compound & space group & theory & result \\
\hline
BaNiAl₆ & P4/mmm & DFT (r2SCAN) & cell volume V (8 atoms) 158.5 Å³ \\
MgYScPt₂ & I4̄m2 & DFT (r2SCAN) & unit cell volume (10 atoms) 207.5 Å³ \\